Ag4AuZn4 (space group I4/mmm, No. 139) / r²SCAN / E_hull 25 meV atom⁻¹ / cohesive energy (E_coh) 2.38 eV atom⁻¹ / electronic DOS g(E_F) 0.24 per eV per atom / bare Sommerfeld coefficient 5.13 mJ/(mol K²) / volumetric mass density 10.42 g/cm³ / formation energy with SOC -0.073 eV atom⁻¹
Ta2MoSiC4 (space group P3m1, No. 156) / PBEsol+DMFT / γ 10.840 mJ/(mol K²)
Hf4Ru3Co (space group Pmmm), on the lattice of Hf4Fe3Co / PBEsol+DMFT / γ 13.176 mJ/(mol K²)
tellurium (Te) (space group P3121, No. 152) / PET-OMAD-S (machine-learned potential) / minimum optical phonon frequency ω_min at the Γ point (imaginary modes negative) 78.98 1/cm / direction-averaged CLTE at room temperature -4.101 ×10⁻⁶ K⁻¹ / CTE perpendicular to c at room temperature 8.942 ×10⁻⁶ K⁻¹ / c-axis coefficient of thermal expansion (CTE) at room temperature -30.19 ×10⁻⁶ K⁻¹ / Grüneisen constant γ at room temperature -0.283 / C_P(T = 300 K) 24.55 J/(mol K) [measured: linear thermal expansion coefficient 16.8 10⁻⁶/K (hexagonal), linear thermal expansion coefficient 27.2 10⁻⁶/K (A8, in the basal plane), linear thermal expansion coefficient -1.6 10⁻⁶/K (trigonal, single crystal, along c, 293 to 373 K), Grüneisen parameter 0.83 (trigonal, 298 K), heat capacity 25.1 J/(mol K) (hexagonal, 298 K)]
Ti4As4Te3Se (space group C2, No. 5) / PBEsol+DMFT / γ 3.29 mJ/(mol K²)
ScAuIn2 (space group P4/mmm) / r²SCAN / E_hull 66 meV atom⁻¹ / cohesive energy (E_coh) 3.57 eV atom⁻¹ / electronic DOS g(E_F) 0.44 per eV per atom / bare Sommerfeld coefficient 4.12 mJ/(mol K²) / volumetric mass density 9.48 g/cm³ / formation energy with SOC -0.520 eV atom⁻¹
La5AsS4 (space group I4/mmm) / r2SCAN+rVV10 / E_hull 8 meV atom⁻¹ / cohesive energy (E_coh) 5.99 eV atom⁻¹ / electronic DOS g(E_F) 0.46 per eV per atom / bare Sommerfeld coefficient 10.9 mJ/(mol K²) / volumetric mass density 5.71 g/cm³
NbNi2 (space group Immm, No. 71) / PBEsol+DMFT / γ 6.747 mJ/(mol K²)